Formula	Symmetry	System	Theory	Remark	Result
intermetallic NbVW	Imma	-	r2SCAN	-	elastic constant C$_{44}$ 89.3 GPa; elastic constant C$_{55}$ 96.5 GPa; elastic constant C$_{66}$ 82.9 GPa
CsBF$_4$	Pnma	hole carriers	r²SCAN+SOC	The holes are so heavy that they may hop rather than move in bands, which the calculation assumes	thermopower S with 1e+18 carriers/cm³ at 900 K 920 μV/K; thermopower S with 1e+19 carriers/cm³ at 900 K 721 μV/K; thermopower S with 1e+20 carriers/cm³ at 900 K 523 μV/K; thermopower S with 1e+21 carriers/cm³ at 900 K 324 μV/K